First-principles data

Formula; Space group; Method; Result
BaSrNBr; R3m; GGA-PBEsol; "volume of the conventional unit cell (hexagonal axes) 314.2 Å³; number of atoms in the cell 12"
Tl2MgHfS4; C2/c; r2SCAN+rVV10; "unit cell volume 728.6 Å³; number of atoms in the cell 32"
LaCu3Se3; P-31m; r²SCAN; "volume of the conventional unit cell 296.5 Å³; number of atoms in the cell 14; volume per atom 21.18 Å³"
Ta2NiOs; Fm-3m; r²SCAN; unit cell volume (16 atoms) 244.0 Å³
ordered ZrSi0.5Ge0.5O4; Pmmm; SevenNet-0 (machine-learned potential); unit-cell volume (12 atoms) 135.2 Å³
BaAgZn2; R-3m; PET-OMat-S (machine-learned potential); volume of the conventional unit cell (hexagonal axes, 12 atoms) 315.3 Å³
Ca3NbO4; P2/c; HSE06; "unit cell volume (16 atoms) 201.5 Å³; volume per atom 12.59 Å³"
Cu4AgIn; Cmmm; HISS+SOC; "unit-cell volume 172.5 Å³; number of atoms in the cell 12"
RbAgO; P4/nmm; revPBE+D3(BJ); "conventional cell volume 155.7 Å³; number of formula units Z 2"
Si2C3; R3m; rVV10; unit cell volume (hexagonal axes, Z = 6) 310.5 Å³
NaCaN4; P4/mmm; GGA-PBEsol; "volume of the unit cell 80.52 Å³; number of atoms in the cell 6"
Ga2PN; P-4m2; RPBE; conventional cell volume (Z = 1) 65.51 Å³